SnInIrBa (R3m, no. 160) by r²SCAN → 400–700 nm absorption cross section per volume of a sphere in water in the small-particle limit 26 μm²/μm³, 700–1350 nm absorption cross section per volume of a sphere in water in the small-particle limit 7.0 μm²/μm³
NpBr2F (R3m, no. 160) by r2SCAN+rVV10 → effective valence band density of states (300 K) 8.4e+20 per cm³, spacing between the uppermost valence band and the next one of like spin 0.00 eV, depth of the opposite-spin valence-band top below the VBM 1.91 eV
Au3SrGe (P4/nmm, no. 129) by r²SCAN (remark: metallic, and in good metals electrons carry most of the heat) → electron thermal conductivity ke at room temperature (WF law) 13 W/(m K), bulk-to-shear modulus ratio 3.45, longitudinal acoustic velocity 3.15 km s⁻¹, sound velocity vT (shear mode) 1.44 km s⁻¹, average acoustic velocity 1.62 km s⁻¹, θD 172 K, minimal lattice thermal conductivity (k_min) 0.43 W/(m K)
AlAg6, slab cut parallel to the (101) plane, approximately 9 Å thick, {771} in cubic notation, with copper replacing the outermost silver by r²SCAN (remark: doubtful) → electronic density of states near the Fermi level (within about 0.2 eV) 0.285 states/eV per atom
MoWSi4 (P4/mmm, no. 123) by HSE → calculated band gap 0.0 eV
MnVCa2O7 (Cm, no. 8), neutral vacancy on the O sublattice (site 4 of 5), 33-atom supercell by optB88-vdW → net spin magnetic moment per cell 8 Bohr magnetons, maximum local spin moment 2.554 Bohr magnetons
InAg3Ba3 (Cmcm, no. 63) by r²SCAN → average Bader charge of Ba 1.11 e, average Bader charge of Ag -0.86 e, average Bader charge of In -0.74 e
PdNb2 (P4/nmm, no. 129), substitutional Li on the Pd site, 1 of 8 replaced by r2SCAN+D3(BJ)-ATM → electronic density of states near the Fermi level (within about 0.4 eV) 0.781 states/eV per atom